Calculated properties

Crystal & Symmetry & Method & Result \\
\hline
La$_{3}$B$_{2}$N$_{4}$ & Immm, orthorhombic & r2SCAN+rVV10 & total spin moment 0.00 μB per formula unit \\
Ag$_{2}$Fe$_{4}$S$_{7}$ & C2, monoclinic & r²SCAN & magnetic moment 0.00 μB per formula unit \\
K$_{16}$Hg$_{5}$Te$_{8}$ & P4/mmm, tetragonal & r2SCAN+rVV10 & total magnetic moment per formula unit 0.00 μB \\
Ra2Cu2PaSe5 & C2/m & r2SCAN+rVV10 & total spin moment 0.00 μB/formula unit \\